CdTe₂Zn [R3m] by r2SCAN -> E_f -0.5 eV atom⁻¹
BrCl₂ITi₂ [Pmn2₁] by r2SCAN+U+rVV10 shifted to the HSE06 gap -> calculated absorption onset relative to the band gap 0.13 eV, absorption threshold for vertical transitions at α = 10 μm⁻¹ 2.82 eV, direct optical absorption coefficient α at λ = 589 nm 0.00 per μm, theoretical maximum power conversion efficiency of a 0.5 μm thick solar cell from direct absorption 6.9 %
θ-Al2O3 [C2/m] by r2SCAN -> lattice dilation term of the bandgap temperature coefficient at 300 K -0.16 meV/K, band gap shift due to zero-point lattice expansion -91 meV, ΔE_g(300 K) from thermal expansion (incl. zero-point) -112 meV
Cu₄Zn₂Zr₃ [P3̄m1] by r2SCAN -> intraband plasma frequency 2.83 eV, RMS Fermi velocity 3.18 ×10⁵ m/s, resistivity–mean free path product (ρλ) 21.3 ×10⁻¹⁶ Ω m², minimum plasma frequency 2.73 eV, max. plasma freq. 3.04 eV, product of bulk resistivity and mean free path (ρ_0λ) along the optimal axis 20.4 ×10⁻¹⁶ Ω m²
CuKNa₄O₂S [P4/mmm] by r2SCAN shifted to the HSE06 gap -> n(0) 1.75, electronic contribution to the dielectric constant 3.06, RI at 589 nm 1.81, double refraction at long wavelengths 0.041, Δn at 589 nm 0.038, V_d 17
AgF₆IrK [P312] by r2SCAN -> m_n* parallel to the (001) plane 6.2 m₀
F₂LiMn₃S₄ [P3̄m1] by r2SCAN+rVV10 -> 450 nm reflectance 29 %, 550 nm reflectance 23 %, 633 nm reflectance 29 %, 650 nm reflectance 29 %
NiWO4 [P2/c], -1.5% biaxial strain in the (100) plane by r2SCAN (remark: not the ground state) -> lowest ω_opt(Γ) (< 0 if imaginary) 100.4 cm-1
CoIrLa [Imma], 5 GPa by LDA -> cell volume per atom 16 Å³/atom
Mg₃MoN₄ [Pmn2₁], Mg 2p core level, reference: magnesium, in space group 194 by r2SCAN -> core-level binding energy referenced to the VBM 47.84 eV, shift in binding energy -1.66 eV, initial-state contribution to the binding energy shift -3.21 eV, final-state contribution to the core-level shift 1.56 eV
Os on BAs(110) by r2SCAN -> interfacial energy σ 2.00 J m-2
hexagonal antiperovskite Ba₃BiN by r2SCAN and r2SCAN+rVV10 -> maximum polar LO phonon wavenumber 386 cm-1
C₂H₅O₅P [P2₁2₁2₁] by r2SCAN+rVV10 -> m_e* (DOS) 14 m₀, N_C (300 K) 1.3e+21 cm^-3, spacing of the two lowest CBs 0.00 eV, hole effective mass 37 m₀, hole DOS effective mass 31 m₀, effective valence band density of states (300 K) 4.3e+21 cm^-3
Ta2NbAu [P4/mmm] by r2SCAN -> intraband plasma frequency 4.97 eV, RMS Fermi velocity 4.58 ×10⁵ m/s, resistivity–mean free path product (ρλ) 9.59 ×10⁻¹⁶ Ω m², minimum plasma frequency 4.89 eV, max. plasma freq. 5.12 eV, product of bulk resistivity and mean free path (ρ_0λ) along the optimal axis 9.40 ×10⁻¹⁶ Ω m²
NiSeS [P213] by r2SCAN -> per-axis rms displacement of Ni atoms from equilibrium at 0 K 0.044 angstrom, per-axis rms displacement of Se atoms from equilibrium at 0 K 0.038 angstrom, per-axis rms displacement of S atoms from equilibrium at 0 K 0.047 angstrom
As₄HgIn₄Se [R3m], La atom occupying a Hg lattice site (La_Hg) by HSE06 -> (1+/0) CTL above the VBM 0.30 eV, (1+/0) CTL below the CBM 0.00 eV
C11b PdTi₂, Rh atom occupying a Ti lattice site (Rh_Ti), 1-in-18 replacement by r2SCAN -> length of lattice vector a 3.103 angstrom, c-axis lattice parameter 9.875 angstrom, average distance from the dopant site to its 14 nearest neighbors 2.957 angstrom, volume change per atom -0.479 %
As₂Cd₂Sr [P3̄m1] by r2SCAN+rVV10 -> cell volume per atom 25 Å³/atom
Cl₈KNaTl₂ [I4̄], uniaxially strained by -2% along [100] by r2SCAN (remark: doubtful) -> harmonic average of the effective mass of holes over crystal directions 2.152 m₀
CoFeNi₅Pt [Pmm2] by HSEsol -> calculated VBM–CBM gap 0.0 eV
GaLiPo₂ [I4̄2d] by r2SCAN+rVV10 -> formation energy relative to the convex hull 18 meV per atom, atomization energy per atom 2.87 eV atom⁻¹, ρ 6.34 g/cm³, ΔH_f (incl. SOC) -0.406 eV atom⁻¹
strontium phosphinate(100) [C2/c], 2 H termination above P by r2SCAN+rVV10 -> shift of the outer H atoms toward the vacuum, relative to the slab midplane 0.01 angstrom
Ga₃MnPd₆ [P2₁/m] by r2SCAN -> density of states at the Fermi energy 0.32 per eV per atom
I41md TaAs(001) on Pm-3m NiAl(110) by r2SCAN+rVV10 -> shortest interatomic distance across the interface 2.50 angstrom, contact potential difference -0.547 eV
F₉MnRb₃Zn₂ [P3̄m1] by r2SCAN+U -> mean Bader effective charge Q_B of Rb 0.90 e, mean Bader effective charge Q_B of Zn 1.51 e, mean Bader effective charge Q_B of Mn 1.65 e, mean Bader effective charge Q_B of F -0.82 e
Ho3GaO6 [Cmc21] by r2SCAN -> average on-site IFC (Ho) 252 N/m, average on-site IFC (Ga) 368 N/m, average on-site IFC (O) 198 N/m
BiO₆Ru₂ [P3̄1m] by PBEsol+DMFT at 600 K -> relative DMFT spectral weight of the magnetic ions at the poorer gap edge (taken as 0 for no gap or a gap set by a wide band) 0.00 %
Ba2MgRhO6 [Fm-3m] by r2SCAN -> Ba 5p electron count per atom (filled states) 5.9, DOS-weighted average of E − E_VBM over occupied Ba 5p states -10.35 eV, Rh 4d electron count per atom (filled states) 6.5, DOS-weighted average of E − E_VBM over occupied Rh 4d states -4.82 eV, O 2p electron count per atom (filled states) 5.1, DOS-weighted average of E − E_VBM over occupied O 2p states -2.12 eV
H₂SSc₂(101̄0) [P6₃/mmc], different surface termination by r2SCAN -> surface energy σ 1.7 J m-2
Cu₄PdY [F4̄3m] by r2SCAN -> absorption cross section per particle volume (C_abs/V) for a small sphere immersed in water, 400 to 700 nm 19 μm²/μm³, absorption cross section per particle volume (C_abs/V) for a small sphere immersed in water, 700 to 1350 nm 6.4 μm²/μm³
GeInSe₅Sr₂ [Cmc2₁] by r2SCAN+rVV10 -> 11 component of the elastic stiffness tensor in Voigt notation 106 GPa, 12 component of the elastic stiffness tensor in Voigt notation 34.7 GPa, 13 component of the elastic stiffness tensor in Voigt notation 29.6 GPa, 22 component of the elastic stiffness tensor in Voigt notation 54.9 GPa, 23 component of the elastic stiffness tensor in Voigt notation 33.7 GPa, 33 component of the elastic stiffness tensor in Voigt notation 55.0 GPa
rock salt vanadium(III) nitride [Fm3̄m], neutral N vacancy defect (Va_N), nitrogen-rich environment by r2SCAN -> E_form 1.9 eV